Computed values

When trigonal Br6 In1 Sn1 V1 (P312, trigonal) is calculated with r2SCAN+U+rVV10, the formation energy relative to the convex hull is 118 meV atom⁻¹, the mass per unit volume is 4.36 g cm⁻³ and the ΔE_f with SOC is -0.864 eV per atom.
We ran r2SCAN+rVV10 with HSE06 band edges on antisite Te on the Se sublattice in tetragonal Al2 Se2 Te1 (I4_1md, tetragonal) (remark: further charges may be stable) and found that its FWHM at 300 K of the luminescence from hole capture by a centre of charge -2 is 0.55 eV.
When tetragonal Mn2 Mo1 N1 Sn1 (P4/mmm, tetragonal) is calculated with r2SCAN meta-GGA, the D(E_F) with spin-orbit interaction is 0.54 per eV per atom.
When tetragonal Nb1 Ta2 Zn1 (P4/mmm, tetragonal) is calculated with r2SCAN meta-GGA, the CIE 1976 lightness is 81, the colour parameter a* is 0.00, the CIELAB yellow-blue coordinate b* is 5 and the chroma C* is 5.
We ran r2SCAN meta-GGA on hexagonal B1 O9 W1 Y3 (P6_3, hexagonal) and found that its number of electrons in occupied 2p states per O atom is 4.9 and its O 2p-band center vs. VBM (occupied states) is -2.07 eV.
When monoclinic As2 Ga1 In1 Te2 Zn2 (Pm, monoclinic) is calculated with G0W0@r2SCAN (with r2SCAN's spin-orbit coupling added), the theoretical lowest direct energy gap at the G0W0 level including spin–orbit interaction is 1.24 eV and the theoretical G0W0+SOC direct–fundamental gap difference is 0.00 eV.
We ran r2SCAN meta-GGA on CoPtCu (P4/nmm) and found that its ε″ (interband, 3 eV) is 11 and its ε″ (interband, 5 eV) is 5.1.
When Zn5Al4 (I4/mmm) is calculated with r2SCAN meta-GGA, the modulus of rigidity is 30.0 GPa, the elastic modulus is 81.0 GPa, the Poisson coefficient is 0.35, the mass per unit volume is 5.29 g cm⁻³, the K is 90.7 GPa and the universal elastic anisotropy index is 1.9.
Experimentally, Ca1 F2 (Ca1 F2 type, Fm-3m) has a density of 3.18 g/cm³. Experimentally, Ca1 F2 (Fm-3m) has a cohesive energy of 1548 kJ/mol. When orthorhombic Ca1 F2 (Pnma, orthorhombic) is calculated with r2SCAN meta-GGA, the mass per unit volume is 3.52 g cm⁻³, the formation energy with respect to competing phases is 35 meV atom⁻¹ and the cohesive energy (E_coh) is 5.49 eV per atom.
We ran r2SCAN+U on rhombohedral Hf1 Ni2 O6 Sn1 (R3, rhombohedral) and found that its r.m.s. amplitude of thermal vibration of Ni along the c-axis at T = 298 K is 0.068 Å, its rms thermal displacement of Ni atoms normal to the c axis at 298 K is 0.064 Å, its r.m.s. amplitude of thermal vibration of Hf along the c-axis at T = 298 K is 0.057 Å, its rms thermal displacement of Hf atoms normal to the c axis at 298 K is 0.057 Å, its r.m.s. amplitude of thermal vibration of Sn along the c-axis at T = 298 K is 0.057 Å and its rms thermal displacement of Sn atoms normal to the c axis at 298 K is 0.054 Å.
When a film of monoclinic ZrTe3 (001) on cubic Y3Al5O12 (100) is calculated with r2SCAN+rVV10 (remark: this method failed a lab check: work of separation), the work of separation is 0.460 J/m².
We ran r2SCAN with HSE06 band edges on a VZn3/AlSb (001) stack (remark: this method failed its lab check) and found that its electron injection barrier is 1.23 eV and its hole injection barrier is 0.34 eV.
When Au5Cd4 (I4/mmm) is calculated with r2SCAN meta-GGA, the E_f is -0.14 eV per atom.
We ran r2SCAN meta-GGA on CaAlGe3 (P-3m1) and found that its net spin moment is 0.00 μ_B/atom.
We ran r2SCAN meta-GGA on tetragonal Ir1 Mo1 Zn2 (P4mm, tetragonal) and found that its molybdenum electric field gradient (V_zz) is 6.45 ×10²¹ V/m², its η_Q(Mo) is 0.00, its abs(C_Q) for Mo is 3.43 MHz and its highest ν_NQR(Mo) is 1.03 MHz.
We ran r2SCAN meta-GGA on hexagonal Ga1 Ni2 Si1 (P-6m2, hexagonal) and found that its formation energy with respect to competing phases is 21 meV atom⁻¹ and its DOS at E_F is 0.41 per eV per atom.
We ran r2SCAN meta-GGA on rhombohedral B1 O3 Rh1 (R-3c, rhombohedral) and found that its vibrational frequency with the highest IR intensity is 1250 cm-1, its I_IR of the strongest band is 2575 km/mol, its summed IR intensity ΣI_IR is 3399 km/mol and its highest polar LO phonon frequency is 1330 cm-1.
We ran r2SCAN+rVV10 on tetragonal Ag1 Mg2 Rh1 Sb2 (P-42m, tetragonal) and found that its mass per unit volume is 6.77 g cm⁻³, its formation energy with respect to competing phases is 81 meV atom⁻¹, its cohesive energy (E_coh) is 3.41 eV per atom and its DOS at E_F is 0.48 per eV per atom.
When tetragonal Co2 Hf3 Ir1 (P4/mmm, tetragonal) is calculated with r2SCAN meta-GGA, the theoretical band gap with SOC is 0.00 eV.
We ran HSE06 hybrid DFT on monoclinic C12H12CdCl2N2 (C2/c, monoclinic) and found that its theoretical bandgap is 3.69 eV.
When Pnma Sb2Se3(100) on Fd-3m MgAl2O4(110) is calculated with r2SCAN+rVV10, the work of separation is 0.58 J/m², the closest atomic contact across the interface is 2.20 Å and the interface dipole is -0.27 eV.
When Br on the Se site in monoclinic P2 Se6 Sn2 (P2_1/c, monoclinic) (Wyckoff site 4e at 0.1, 0.19, 0.94, growth conditions giving the lowest defect formation energy) is calculated with r2SCAN+rVV10 with HSE06 band edges, the ΔH_f (E_F = E_VBM + E_g/2) is 1.04 eV.
When a film of monoclinic MoO2 (10-1) on rhombohedral KNdS2 (10-14) is calculated with r2SCAN+rVV10 (remark: this method failed a lab check: work of separation), the work of separation is 0.649 J/m².
When a S-site vacancy in orthorhombic Be1 Hg1 S2 (Pna2_1, orthorhombic) (site 4a: 0.11 0.16 0.6) is calculated with HSE06 hybrid DFT (remark: further charges may be stable), the (0/2+) charge transition level above the VBM is 1.23 eV, the (0/2+) charge transition level below the CBM is 1.34 eV, the (2-/0) charge transition level above the VBM is 2.55 eV and the (2-/0) charge transition level below the CBM is 0.03 eV.
We ran r2SCAN meta-GGA on Ti3Nb2B6 (Cmmm) and found that its niobium electric field gradient (V_zz) is -3.90 ×10²¹ V/m², its η_Q(Nb) is 0.79, its abs(C_Q) for Nb is 30.2 MHz and its highest ν_NQR(Nb) is 4.77 MHz.
When wurtzite InSb (P6_3mc, hexagonal) (under uniaxial strain of +0.75% in the [0001] direction) is calculated with r2SCAN meta-GGA, the energy difference ΔE with respect to the unstrained lattice is 0.492 meV atom⁻¹ and the uniaxial tensile stress (negative in compression) is 0.571 GPa.
We ran HSE06 hybrid DFT on monoclinic Pb4 S3 Se3 Sn2 (Cm, monoclinic) (-1% biaxial strain parallel to (100)) and found that its V/N is 27.5 A^3/atom.
We ran r2SCAN meta-GGA on trigonal Fe2 O9 Sr3 Zr1 (P-3m1, trigonal) and found that its magnetic ordering (Curie) temperature is 376 K, its mean-field critical temperature is 709 K, its Curie–Weiss θ is 709 K and its magnon band width is 200 meV.
When monoclinic C2 Ir1 La1 (Cc, monoclinic) is calculated with r2SCAN meta-GGA, the lanthanum electric field gradient (V_zz) is -4.23 ×10²¹ V/m², the η_Q(La) is 0.87, the abs(C_Q) for La is 21.1 MHz and the highest ν_NQR(La) is 4.14 MHz.
We ran r2SCAN meta-GGA on BaCaHfSnO6 (F-43m) and found that its shortest Sn–O distance is 2.04 Å, its shortest Hf–O distance is 2.06 Å, its shortest Ba–O distance is 2.90 Å and its shortest Ca–O distance is 2.90 Å.
When Sc2Ge2O7 (P21/m) is calculated with r2SCAN meta-GGA, the bulk modulus is 111 GPa.
We ran r2SCAN+rVV10 on tetragonal Sc5 Te4 (I4/m, tetragonal) and found that its plasma frequency is 1.78 eV, its root-mean-square Fermi velocity is 2.22 ×10⁵ m/s, its product of electrical resistivity ρ and carrier mean free path λ is 36.9 ×10⁻¹⁶ Ω m², its lowest Drude plasma frequency is 1.74 eV, its maximum plasma energy ħω_p is 1.86 eV and its best-axis ρλ is 31.6 ×10⁻¹⁶ Ω m².